crystal	symmetry	case	theory	remark	mean density of states in a window of roughly ±0.4 eV centred on E_F [states/eV per atom]
intermetallic CaLa2Zn	#71	neutral Ca antisite on the La site (Ca_La), 36-atom cell	PBEsol	-	1.069
intermetallic ZrTi3Fe4	#123	-	HSEsol	doubtful	0.161